First-principles data

1. Rb2Mg2H4ClF (I4/mmm, no. 139): HSE calculated VBM–CBM gap 3.08 eV
2. CaCdGe (P-62m, no. 189): r²SCAN (remark: metallic, and in good metals electrons carry most of the heat) bulk modulus divided by modulus of rigidity 1.35, longitudinal wave velocity 4.53 km s⁻¹, transverse wave speed c_T 2.77 km s⁻¹, v_m 3.05 km s⁻¹, Debye temperature θ_D 320 K, κ_min 0.69 W m-1 K-1
3. Ba2CoIr (R3m, no. 160): r2SCAN+rVV10 saturation magnetisation μ_0M_s 0.21 T, spin polarisation at the Fermi level 27 %
4. BaInGe2 (Pnma, no. 62): r²SCAN bare intraband plasma frequency ħω_p 2.44 eV, unscreened plasma energy (minimum over polarisation directions) 1.21 eV, first (lowest) plasmon energy 11.49 eV, solar-weighted absorptance of an optically thick sample 47 %, VLT (10 nm film) 19 %, width of the hyperbolic region 0.00 eV
5. Ca2ZnN2(110)/BiTaO4(110) junction: r2SCAN+rVV10 separation work 1.65 J/m², smallest cross-interface atomic separation 1.99 Å, dipole potential step across the interface -1.35 eV
6. PtSeCl (P42/mmc, no. 131): r²SCAN nearest-neighbour bond length d(Pt–Cl) 2.43 Å, nearest-neighbour bond length d(Pt–Se) 2.43 Å
7. CaPd7As2 (I4/mmm, no. 139): r²SCAN nearest-neighbour bond length d(Pd–As) 2.46 Å, nearest-neighbour bond length d(Ca–Pd) 2.88 Å
8. C10H8AgCuN5O8 (P-1): r2SCAN+rVV10 main component V_zz of the EFG tensor at Ag -13.7 ×10²¹ V/m², electric field gradient asymmetry η at the silver nucleus 0.56
9. KLi2PS4 (I-42m, no. 121): r²SCAN ∂E_g/∂p -60.5 meV/GPa, calculated derivative of the band gap with respect to ln V 1.84 eV, calculated rate of change of the minimum vertical gap with the natural logarithm of volume 2.17 eV, B 30.5 GPa
10. K2BaMnBr6 (P21/c): r2SCAN+U+rVV10 distance to the convex hull 58 meV/atom, crystal density 3.70 g/cm³
11. HfTi3C2As2 (P3m1, no. 156): r²SCAN calculated VBM–CBM gap 0.00 eV
12. Ta3Al2C (P4132), S substituting for C, 1 in 4: r²SCAN a 7.139 Å, mean distance between the dopant and its 6 nearest neighbours 2.387 Å, relative change in mean atomic volume 3.434 %
13. Ca4ScTa3N8 (R-3m, no. 166): HSE calculated energy gap including spin-orbit interaction 0.00 eV
14. Ga4GeAs2Te (I-42m): the study of doping limits (r2SCAN+rVV10, against HSE06's band edges) n-type pinning energy below the CBM 0.52 eV, p-type doping limit relative to the valence band maximum 0.11 eV
15. K3PoF (Pm-3m): r2SCAN+rVV10 V/N 29.5 Å³/atom
16. Ta2MoRh (Fm-3m): r²SCAN imaginary part of the dielectric constant due to interband transitions at 3 eV 25, imaginary part of the dielectric constant due to interband transitions at 5 eV 14
17. CsRbK4Te2H2 (I4/mmm, no. 139), -1.5% uniaxial strain parallel to [110]: M08-SO calculated VBM–CBM gap 4.70 eV
18. MnSe2O5 (Pbcn), at 300 K: r2SCAN+U κ_L 1.7 W m-1 K-1, isotopically pure κ_ph 1.7 W m-1 K-1, lattice thermal conductivity κ_L for 100 nm grains 1.4 W m-1 K-1, lattice contribution to the thermal diffusivity 0.77 mm²/s, volumetric specific heat at constant volume 2.24 MJ/(m³ K), heat-capacity-weighted anharmonic linewidth (% of frequency) 3.5
19. NiWO4 (P2/c), Ni 2p3/2 core level: HSE VBM-referenced binding energy (BE) 851.27 eV
20. ScInS2 (R-3m, no. 166): r²SCAN V/N 22.7 Å³/atom
21. MgPd5 (C2/m): r²SCAN Fermi-level density of states 1.21 per eV per atom
22. Na2NiZnO4 (P2/m, no. 10), +1.2% uniaxial strain parallel to [100]: r²SCAN maximum distance from Ni to its first-shell neighbors 1.925 Å, average strain perpendicular to the loading direction -0.280 %
23. CaMg2Cu3 (P63/mmc, no. 194): r²SCAN width of the hyperbolic region 0.00 eV, mean imaginary part of the interband dielectric function from 800 to 2500 nm 47
24. Sr5Si2P6 (Pbam): r2SCAN+rVV10 u_rms(P) along a at 298 K 0.086 Å, RMS atomic displacement (P, b axis, 298 K) 0.088 Å, rms displacement of P along c at 298 K 0.092 Å